r²SCAN+rVV10 predicts that a-C:H (22 at.% H, 2.332 g/cc) (remark: a learned potential made the glass) has a lattice vibrational entropy at 300 K of 0.547 k_B per atom and a zero-point vibrational energy (ZPVE) of 201 meV per atom.

r²SCAN+rVV10 predicts that Fr2CuAmBr6 (space group Fm-3m) has an energy above the convex hull of 3 meV per atom, a DOS at the Fermi level of 0.41 per eV per atom, a γ_bare of 9.6 mJ/(mol K²), a density of 6.11 g/cm3 and a formation energy with SOC of -1.643 eV atom⁻¹.

r²SCAN gives TaNbGaC (space group P-6m2) an energy above the convex hull of 9 meV per atom, an E_coh per atom of 6.80 eV atom⁻¹, a DOS at the Fermi level of 0.40 per eV per atom, a γ_bare of 3.76 mJ/(mol K²), a density of 10.32 g/cm3 and a formation energy with SOC of -0.593 eV atom⁻¹.

r²SCAN+rVV10 predicts that Sr2PdAu3Sb4 (space group P-4m2) has an energy above the convex hull of 85 meV per atom, an E_coh per atom of 3.72 eV atom⁻¹, a DOS at the Fermi level of 0.31 per eV per atom, a γ_bare of 7.4 mJ/(mol K²), a density of 9.08 g/cm3 and a formation energy with SOC of -0.626 eV atom⁻¹.